DFT results

bcc Cs(110)/cubic YB12(110) junction by r2SCAN+rVV10 -> W_sep 1.23 J/m2, minimum distance across the interface d_min 3.04 angstrom, contact potential difference (CPD) -3.23 eV
BaGeP2 in C2/c by r2SCAN+rVV10 shifted to the HSE06 gap -> calculated absorption edge offset above E_g 0.58 eV, photon energy at which the direct absorption coefficient reaches 10 μm⁻¹ 2.55 eV, direct optical absorption coefficient α at λ = 589 nm 1.6 per μm, photovoltaic efficiency limit of a 0.5 μm film from direct optical transitions 16.8 %